{"formula": "As6Cu2GePb3", "sg": "P1", "xc": "MACE-MPA-0 (machine-learned potential)", "unit-cell volume (12 atoms) [Å³]": 321.2}